[measured] URu2Si2: Sommerfeld coefficient = 70 mJ/(mol K²)
[measured] Ni3Al (Pm-3m, Cu3Au type): Sommerfeld coefficient = 26 mJ/(mol K²)
[measured] AgMo6S8 (Chevrel phase, normal state at 60 kOe, extrapolated to 0 K): Sommerfeld coefficient = 41 mJ/(mol K²)
[measured] Ba (rough value): Sommerfeld coefficient = 2.72 mJ/(mol K²)
[measured] Cd (P63/mmc, hcp): Sommerfeld coefficient = 0.687 mJ/(mol K²)
[measured] URu2Si2 (I4/mmm, ThCr2Si2 type, low-temperature C/T, lowest T or extrapolated to 0 K): Sommerfeld coefficient = 75 mJ/(mol K²)
[measured] Ba: Sommerfeld coefficient = 2.7 mJ/(mol K²)
[measured] CeAl2 (Fd-3m, cubic Laves, low temperature, in antiferromagnetic state): Sommerfeld coefficient = 135 mJ/(mol K²)
[measured] Mg (P63/mmc, hcp): Sommerfeld coefficient = 1.23 mJ/(mol K²)
[measured] Al: Sommerfeld coefficient = 1.26 mJ/(mol K²)
[measured] Fe: Sommerfeld coefficient = 5.0208 mJ/(mol K²)
[measured] Nb0.974O0.026: Sommerfeld coefficient = 6.7 mJ/(mol K²)
[measured] Ti0.8Nb0.2: Sommerfeld coefficient = 9.21 mJ/(mol K²)
[measured] Cu: Sommerfeld coefficient = 0.699 mJ/(mol K²)
[measured] Ag: Sommerfeld coefficient = 0.7 mJ/(mol K²)
[measured] La (dhcp): Sommerfeld coefficient = 9.4 mJ/(mol K²)